Simulation summary

Sr2LaPt4Ga3 (P-4m2) / r2SCAN / unscreened intraband plasma energy 3.36 eV / lowest unscreened intraband plasma energy over electric-field directions 2.06 eV / lowest plasmon energy 12.89 eV / −ε′/ε″ (633 nm) 0.24 / fraction of incident sunlight absorbed by an opaque specimen 44 % / visible transmittance T_vis at a film thickness of 10 nm 35 %
(100) perovskite SrRhO3 surface (Pnma, #62) / RPBE / DFT-RPBE adsorption energy E_ads of Cl -0.22 eV
C18H46Cl2N2O2Si2 (P-1, #2) / r²SCAN+rVV10 / ΔE(VB1–VB2) 0.00 eV
C4H8F4MoN2O4Zn (P3121, #152) / HSE06 / computed energy gap 4.37 eV
Co4Ni2Pt3 (C2/m, #12) / PET-OMat-S (machine-learned potential) / aggregate shear-wave velocity V_S 2.689 km s⁻¹ / θ_D from elastic constants 382.4 K
InTaO4 (Cmmm, #65) / r²SCAN+D3(BJ)-ATM / softest optical mode frequency at q = 0 (negative if unstable) 29.06 cm⁻¹ / average high-frequency dielectric constant 4.586 / static refractive index n(0) averaged over directions 2.142
Nb2AlC(0001)/Sr3P4(100) stack / r²SCAN+rVV10 / minimum atom–atom distance between film and substrate 2.42 angstrom / interface dipole Δ 0.94 eV
Sr3PbSe4 (Pm-3m, #221) / r²SCAN+rVV10 / magnetic moment 0.00 μB/atom
NaV3O6 (P-1) / r²SCAN+U / volume per atom 11.0 A^3/atom
NaLaMgH6 (P3, #143) / r2SCAN / average Bader volume of Na 8.9 Å^3 / average Bader volume of La 20.5 Å^3 / average Bader volume of Mg 5.8 Å^3 / average Bader volume of H 10.7 Å^3
Rb2VF5 (P4/mmm, #123) / r²SCAN+U / magnetic moment 0.00 μB/atom
ZnZr(BO3)2 (R-3, #148), ion: Cu, by: interstitial, directions: 1 / HSE06 (on a learned potential's structures, which DFT didn't relax again where its forces were small, with any size correction from that potential's own relaxations, and in HSE06's lattice) / HSE06-calculated migration energy E_m of Cu_i along the easiest route 0.85 eV